Calculated properties

With r2SCAN+rVV10 with HSE06 band edges, we obtain for the Si<sub>3</sub>Ge(112) [diamond structure (110)]/CuAlS<sub>2</sub>(110) heterojunction (remark: not checked against measurements) a valence offset (film less substrate) of 1.70 eV. Calculations on VCrFe4 (F-43m) with DFT (r2SCAN) (remark: doubtful) yield a bulk modulus of 146 GPa. With DFT (PBEsol), we obtain for WIrCoCu (F-43m) (at 6 gigapascals) a volume of 12.8 Å³ per atom. Calculations on Ni<sub>3</sub>InGa<sub>2</sub> (P6/mmm) with DFT (r2SCAN) yield a quadrupole coupling size (In) of 662 MHz, a highest NQR line (In) of 110 MHz, a field gradient Vzz (Ga) of -11.4 ×10²¹ V/m², a field gradient's asymmetry (Ga) of 0.00, a quadrupole coupling size (Ga) of 47.0 MHz and a highest NQR line (Ga) of 23.5 MHz. With r2SCAN+rVV10, we obtain for tetragonal UP₂S₆ (#84) (calculated at 600 K) a frequency below which heat is carried (50%) of 30 cm-1 and a frequency below which heat is carried (90%) of 62 cm-1. Calculations on a neutral Al<sub>Cu</sub> center (site 1 of 2) in MgCu<sub>6</sub>Al (P-6m2) (24-atom cell, chemical potentials of the pure elements) with MACE-MPA-0 (machine-learned potential) yield a formation energy of -0.18 eV. With r2SCAN+U, we obtain for ScTiVO<sub>4</sub> (P4<sub>1</sub>) a bulk modulus of 177 GPa. Calculations on Zr3AlO (Cmcm) with DFT (r2SCAN) yield an electron phonon coupling lambda of 0.41, a three lowest branches share of lambda of 19 %, a superconducting temperature of 0.46 K, a superconducting temperature anisotropic of 0.49 K, a superconducting temperature by McMillan's formula of 0.54 K and a superconducting temperature by Allen and Dynes formula of 0.55 K. Calculations on a statistically disordered mixed crystal of SrHf<sub>x</sub>Sn<sub>1−x</sub>O<sub>3</sub> (x = 0.875) (I4/mcm) with DFT (r2SCAN) (remark: The cell didn't keep the structure that is given, since the atoms of one kind of site moved 0.33 Å together, so its values are those of a distorted form) yield a mixing energy of -6.5 meV/atom, an interaction parameter of -0.297 eV per shared site, a density of 7.47 g/cm³ and a volume above Vegard's law of 0.0 %. Calculations on BiSBr (P-1) with HSE06+D3(BJ) yield a highest zone-centre vibration of the computed cell of 300.3 cm⁻¹. With DFT (r2SCAN), we obtain for BaCrSe<sub>2</sub>F (P2<sub>1</sub>/m) an elastic constant (C46) of 3.2 GPa. With DFT (r2SCAN), we obtain for NbMoB<sub>2</sub> (Amm2) a volume of 10.8 Å³ per atom. With DFT (r2SCAN), we obtain for K<sub>2</sub>Na<sub>6</sub>PdGa (P4/nmm) (without spin polarization) a volume of 39.1 Å³ per atom. With r2SCAN+rVV10, we obtain for C<sub>16</sub>H<sub>12</sub>N<sub>6</sub>O<sub>6</sub> (P2<sub>1</sub>/c) a nearest neighbours (H–O) of 0.98 Å, a nearest neighbours (C–H) of 1.08 Å, a nearest neighbours (H–N) of 1.09 Å, a nearest neighbours (C–N) of 1.16 Å, a nearest neighbours (C–O) of 1.23 Å and a nearest neighbours (C–C) of 1.38 Å. With r2SCAN+rVV10, we obtain for NaGaTe2 (I4/mcm) a density of 5.10 g/cm³, an energy above competing phases of -3 meV/atom and a cohesive energy of 3.00 eV/atom. With DFT-LDA, we obtain for the Y<sub>3</sub>C<sub>2</sub> (11-20) surface (R-3m) (film 9.0 angstroms in thickness) a density of states within about 0.2 eV of the Fermi level of 0.434 states/eV per atom. Calculations on AgScZrSe4 (Imma) (at 300 K) with r2SCAN+rVV10 yield a cubic forces at classical thermal displacements percent of harmonic of 22, a four phonon percent of heat carrying phonons scattering of 11 and a tunnelling percent of conductivity of 12. Calculations on the Mössbauer signal from 119Sn nuclei in MgRh<sub>2</sub>SnO<sub>6</sub> (R3) with DFT (r2SCAN) yield an isomer shift against CaSnO3 or SnO2 (Sn) of 0.42 mm/s, a quadrupole splitting (Sn) of -0.43 mm/s, a field gradient Vzz (Sn) of 5.22 ×10²¹ V/m² and a field gradient's asymmetry (Sn) of 0.00. With DFT (r2SCAN), we obtain for Cu<sub>2</sub>AsSe<sub>4</sub> (P-42m) a mean Bader charge (Cu) of 0.46 e, a mean Bader charge (As) of 0.60 e and a mean Bader charge (Se) of -0.38 e. With SevenNet-l3i5 (machine-learned potential), we obtain for the (11-20) surface of Li4BaAs2 (R-3m) (11.1 Å film) a surface energy of 0.66 J/m². With PET-OMAD-S+D3(BJ) (machine-learned potential), we obtain for alpha-CF<sub>4</sub> (C2/c) a lowest optical phonon at the zone centre (negative if imaginary) of 18.60 cm⁻¹. Calculations on Cu<sub>2</sub>SnS<sub>2</sub>Se (Imm2) with DFT (r2SCAN) (remark: without LO-TO splitting) yield a highest zone-center phonon frequency of 342 cm⁻¹. Calculations on In<sub>7</sub>Cr<sub>9</sub>S<sub>24</sub> (Cm) with hybrid DFT (HSE06) yield a calculated least direct gap of 1.50 eV. With r2SCAN+U, we obtain for CaCuNiF<sub>6</sub> (P4<sub>2</sub>nm) a mean Bader basin volume (Ca) of 11.5 Å³, a mean Bader basin volume (Cu) of 9.0 Å³, a mean Bader basin volume (Ni) of 9.0 Å³ and a mean Bader basin volume (F) of 13.9 Å³. With r2SCAN+SOC, we obtain for KPb<sub>2</sub>ScCl<sub>8</sub> (P2/m) a valence spin splitting of 0.00 meV, a valence spin splitting coefficient α of 0.00 eV Å, a conduction spin splitting of 0.00 meV and a conduction spin splitting coefficient α of 0.00 eV Å. Calculations on Ta<sub>2</sub>V<sub>2</sub>C<sub>3</sub> (C2/m) with r2SCAN+DMFT at 600 K with a fixed double counting, paramagnetic yield a paramagnet's gap by DMFT of 0.0 eV, a mass enhancement by DMFT of 1.16, an electronic heat capacity coefficient γ by DMFT, per formula unit of 9.3 mJ/(mol K²), an instantaneous local moment by DMFT of 1.744 μB and a lasting local moment by DMFT of 0.13 μB. With DFT (r2SCAN), we obtain for InGa2 (I4/mmm) (on the lattice of InSn2) a mean distance to the nearest neighbour of 3.055 Å and a mean distance from the Ga site to its 12 nearest neighbours of 3.317 Å. Calculations on Y2ScP2 (P4/mbm) with DFT (r2SCAN) yield a field gradient Vzz (Y) of -2.50 ×10²¹ V/m², a field gradient's asymmetry (Y) of 0.71, a field gradient Vzz (Sc) of -1.99 ×10²¹ V/m², a field gradient's asymmetry (Sc) of 0.00, a quadrupole coupling size (Sc) of 10.6 MHz and a highest NQR line (Sc) of 2.26 MHz. Calculations on KFeCr2O8 (C2/m) with r2SCAN+U yield a bulk modulus of 32 GPa. With r2SCAN+U, we obtain for Mg<sub>2</sub>W<sub>3</sub>O<sub>8</sub> (P6<sub>3</sub>mc) a volume of 11.1 Å³ per atom. With DFT (r2SCAN), we obtain for LiErS2 (R-3m) an electron density of states mass of 1.2 m_e, an effective density of conduction states at 300 K of 3.3e+19 per cm³, a distance to the next conduction band of 2.92 eV, a hole mass of 0.95 m_e, a hole density of states mass of 2.8 m_e and an effective density of valence states at 300 K of 1.2e+20 per cm³. Calculations on Y<sub>4</sub>GeO<sub>8</sub> (Pnma) with DFT (r2SCAN) yield a formation energy of -3.45 eV per atom.